Computed values

Crystal  Symmetry  Case  Method  Remark  Result  measured
ZnPtSbO6  P-31c, #163  -  r2SCAN  -  average phonon frequency of the Zn atoms 135 cm^-1; average phonon frequency of the Pt atoms 205 cm^-1; average phonon frequency of the Sb atoms 208 cm^-1; average phonon frequency of the O atoms 466 cm^-1  -
YbBO2(OH)  P21/c, #14  -  r2SCAN  -  solar absorptance αs (opaque) 87 %; luminous transmittance of a 10 nm thick film 82 %; bandwidth of hyperbolic dispersion 0.00 eV; average interband dielectric loss factor ε″ over the 800–2500 nm band 0.95  -
CdC7H2O6·3H2O  P1, #1  -  r2SCAN  -  stiffness coefficient c45 -5.6 GPa; stiffness coefficient c46 0.0 GPa; stiffness coefficient c56 -1.9 GPa  -
a-In–Ga–Zn–O (14.3 at.% In, 14.3 at.% Ga, 14.3 at.% Zn and 57.1 at.% O)  -  Ce(In), averaged over sites  r2SCAN  the same calculation in HSE06 failed its lab check; a learned potential made the glass  charge-state transition level (+1/0) referenced to the VBM 1.78 eV  -
ilmenite (iron(II) titanate)  -  -  HSE06  -  Fe spin moment 3.43 μB  ordered moment = 4 μB (ilmenite, for Fe)
Pnma NiGe(001) on Cm AlGa3N4(010) [wurtzite (11-20)]  -  -  r2SCAN+rVV10  -  closest atomic contact across the interface 1.95 Å; interface dipole potential step ΔV -0.05 eV  -
La2FeAuN  P4/mmm, #123  -  r2SCAN  -  highest spin moment in any atom-centred sphere 2.23 μB  -
Bi3InS6  R3m, #160  -  rVV10  -  hole eff. mass (directional harmonic avg.) 0.705 m₀; polycrystalline shear modulus in the Voigt-Reuss-Hill approximation 15.07 GPa; aggregate Young's modulus Y (VRH) 40.04 GPa; elastic stiffness c11 76.88 GPa; elastic stiffness c12 46.83 GPa  -
Y4Al2O9  P21/c  Al on Y's site, site 4e at 0.02 0.1 0.31, in the growth that favours it most  r2SCAN with HSE06 band edges  further charges may be stable  E_f(q = 0, EF = E_VBM) 1.98 eV; E_f(q = -1, EF = E_VBM) 7.88 eV; E_f(q = -2, EF = E_VBM) 13.40 eV  -
YNp2O6  P-3m1, #164  -  r2SCAN  -  μ_0M_s 0.50 T; DOS spin polarization at EF 100 %  -
Ti6CN2  P42/mnm  -  r2SCAN  -  electrical resistivity at 300 K 29.0 micro-ohm cm  -
Ba2Mg12Ge7  P-3, #147  -  r2SCAN  -  compression modulus 51 GPa  -
BaSm2CuO5  Pnma, #62  -  HSE06+D3  4f levels left out  calculated smallest direct gap 3.76 eV  -
Nb8Co12GaSiGe2  P3m1, #156  -  PBEsol  -  enthalpy of formation -0.40 eV/atom  -
CdZn2S3  Cc, #9  S-on-Cd antisite defect  r2SCAN with HSE06 band edges  -  unpaired electron count at charge +2 0.00; unpaired electron count at charge +1 1; unpaired electron count at charge 0 0.00; unpaired electron count at charge -1 1; unpaired electron count at charge -2 0.00  -
SrLaMnN4  P21/m, #11  -  r2SCAN  -  Frohlich constant for electrons 2.87; binding energy of the electron polaron 115 meV; polaron-renormalized electron effective mass 3.1 m₀; effective longitudinal optical phonon frequency 38 meV  -
Ca3MgO12  C2, #5  -  optB88-vdW  doubtful: it includes the strain energy of another functional's geometry  enthalpy of formation -1.82 eV/atom  -
BaAl2TiO6  R-3  on the lattice of BaAl2HfO6  HSE06+BSE  -  binding energy Eb of the lowest-energy direct exciton 1.399 eV; optical gap (lowest bright exciton) 3.383 eV; lowest photon energy hν with α ≥ 10 μm⁻¹ 3.576 eV; 589 nm reflectivity 10.94 %; refractive index at a wavelength of 589 nm 1.988  -
CuP2Se6  C2/c, #15  -  r2SCAN+rVV10  -  density of states at the Fermi level 0.42 per eV per atom  -
monoclinic lithium metavanadate  -  holes in the valence band  HSE06 + SOC  The holes are so heavy that they may hop rather than move in bands, which the calculation assumes  S at carrier concentration 1e+18 cm⁻³ and T = 900 K 861 μV K⁻¹; S at carrier concentration 1e+19 cm⁻³ and T = 900 K 663 μV K⁻¹; S at carrier concentration 1e+20 cm⁻³ and T = 900 K 464 μV K⁻¹; S at carrier concentration 1e+21 cm⁻³ and T = 900 K 266 μV K⁻¹  -
Cu3(P2O7)2  P-1, #2  -  HSE06  -  calculated smallest direct gap 1.84 eV  -
BaSrSn  P4/nmm, #129  -  r2SCAN  -  hole eff. mass (directional harmonic avg.) 0.203 m₀  -
Sr16Al24PO48Se3  F-43m  -  r2SCAN  the magnetic order is undecided  site magnetic moment (max.) 0.62 μB; μ_0M_s 0.01 T; magnitude of the spin polarisation of the Fermi-level density of states 100 %  -
Sr3Pt2Ga4  C2/m, #12  -  r2SCAN  -  plasma energy ħω_p 4.17 eV; root-mean-square Fermi velocity 5.24 ×10⁵ m/s; bulk resistivity × electron mean free path 16.5 ×10⁻¹⁶ Ω m²; lowest Drude plasma frequency 3.08 eV; plasma frequency along the direction where it is highest 4.88 eV; electrical resistivity times electron mean free path (ρ·λ) for transport along the best axis 12.8 ×10⁻¹⁶ Ω m²  -
Sr2Nb2O7  Cmcm  holes  HSE06 + SOC  -  S at carrier concentration 1e+18 cm⁻³ and T = 600 K 782 μV K⁻¹; S at carrier concentration 1e+19 cm⁻³ and T = 600 K 583 μV K⁻¹; S at carrier concentration 1e+20 cm⁻³ and T = 600 K 385 μV K⁻¹; S at carrier concentration 1e+21 cm⁻³ and T = 600 K 190 μV K⁻¹  -
YWN3  Ama2, #40  -  HSE06  -  calculated bandgap energy 2.50 eV  -
rubidium tetrathiotungstate  Pnma, #62  -  r2SCAN+rVV10  -  √⟨u²⟩ per Cartesian component for Rb at 0 K 0.057 Å; √⟨u²⟩ per Cartesian component for W at 0 K 0.037 Å; √⟨u²⟩ per Cartesian component for S at 0 K 0.065 Å  -
Be6CdHgSe8  F-43m  -  PBEsol  -  refractive index at a wavelength of 193 nm 2.386; Im(ñ) at 193 nm 2.535; static refractive index n(0) averaged over directions 2.657; birefringence (ne − no) 0.000  -
(0 1 0) HgZn4S2Te3 surface  Cm, #8  film thickness 4.1 Å  HSE06  -  surface ionization potential 6.14 eV  -
Cd9Ga4Te11  Pmm2  -  r2SCAN+rVV10  -  total magnetic moment per atom 0.00 Bohr magnetons per atom  -
GaScIn2N4  Cm, #8  -  r2SCAN  -  softest optical mode frequency at q = 0 (negative if unstable) 95.02 cm^-1  -
TiW5  C2/m, #12  -  r2SCAN  -  average of the 8 shortest interatomic distances from the Ti site 2.756 Å  -